Computed values

## Cd2SiO4 (Fddd)
GGA-PBEsol results
unit cell volume: 697.5 Å³
number of atoms in the cell: 56

## ULaAs$_2$ (P4/mmm, no. 123)
GGA-PBEsol results
unit cell volume (Z = 1): 102.3 Å³

## GaIn$_3$As$_4$ (R3m, no. 160)
r²SCAN results
unit cell volume (hexagonal axes): 650.2 Å³
number of formula units Z: 3

## BiHgCaNa (F$\bar{4}$3m, no. 216)
r2SCAN+rVV10 results
unit cell volume (16 atoms): 438.9 Å³

## C11b niobium disilicide
GGA-PBEsol results
unit cell volume (Z = 2): 86.78 Å³

## CdCl$_2$ (cadmium chloride) (R$\bar{3}$m, no. 166)
PBE+D3(BJ) results
unit cell volume (hexagonal axes, 9 atoms): 225.1 Å³

## Co$_6$Hf$_4$CdMg$_3$ (Pm, no. 6)
GGA-PBEsol results
unit cell volume: 220.8 Å³
number of formula units Z: 1

## Cs2H6GeO6 (R-3)
optPBE-vdW results
unit cell volume (hexagonal axes): 578.1 Å³
number of formula units Z: 3